AuSbF6 (#148); SevenNet-l3i5 (machine-learned potential); cell volume V (hexagonal axes, Z = 3): 415.9 Å³
TiTaWRu (#99); PET-MAD-S 1.6 (machine-learned potential); unit cell volume: 63.49 Å³; number of formula units Z: 1
Sn2(OH)Cl2F3 (#1); r2SCAN+rVV10; cell volume V (Z = 1): 153.8 Å³
wurtzite-derived ZnTiN2; GGA-PBEsol; unit cell volume (16 atoms): 188.8 Å³